Computed values

NiNbO4 [P2/c]; r²SCAN+U shifted to the HSE06 gap; long-wavelength limit of the optical refractive index n_∞ 2.89; electronic dielectric constant 8.34; n(589 nm) 3.83; double refraction at long wavelengths 0.627; birefringence at a wavelength of 589 nm 0.986; direct absorption edge (α = 1 μm⁻¹) 1.86 eV
orthorhombic Ce3Mg2Pt3Ga intermetallic [Amm2, orthorhombic]; r²SCAN; density of states at the Fermi energy including spin-orbit interaction 1.44 per eV per atom